Calculations on CaB2N2H10 (C2) with DFT-HSE06 yield a calculated least direct gap of 5.81 eV.
With DFT-HSE06, we obtain for F₃NbO (Imm2) a calculated least direct gap of 5.67 eV.
With DFT-HSE06, we obtain for Br₂Sn (Fm3̄m) a calculated least direct gap of 3.70 eV. In experiments on Br2Sn (Pnma), the band gap is 3.4 eV.
With DFT-r2SCAN, we obtain for FGd₆NO₇ (Cm) a calculated least direct gap of 2.58 eV.